formula & symmetry & system & method & maximum distance from Ge to its first-shell neighbors [angstrom] & out-of-plane strain ε⊥ for the (001) orientation [%] \\
\hline
SnSi2Ge3 & C222 & +2% biaxial strain in the (001) plane & PBEsol & 2.611 & -1.679 \\